Calculated properties

Ca₂MgGa₄Al₃ in P-4m2 was studied in r2SCAN, where its unit-cell volume (Z = 1) equals 206.1 Å³.

monoclinic CuF₂ in P2₁/c was studied in vdW-DF-cx, where its unit-cell volume equals 70.08 Å³ and its number of formula units Z equals 2.

Within PBEsol, NaCuH₂S₂ in C2 is found to have a cell volume V of 224.2 Å³ and a number of atoms in the cell of 12.

Sr4Se3S in R-3m was studied in r²SCAN+rVV10, where its volume of the unit cell (hexagonal axes) equals 709.7 Å³ and its number of formula units Z equals 3.

Nb15Al in Pm-3m was studied in PBEsol, where its cell volume V (Z = 1) equals 277.9 Å³ and its volume per atom equals 17.37 Å³.

Within r2SCAN, SrZnSb₃ in Pbcm is found to have a conventional cell volume (20 atoms) of 569.0 Å³.

Cr₂O₃ in R-3c was studied in AM05, where its unit cell volume (hexagonal axes) equals 278.4 Å³ and its number of atoms in the cell equals 30.

Nb2Co3 in I4/mmm was studied in PBEsol, where its unit cell volume (10 atoms) equals 130.2 Å³.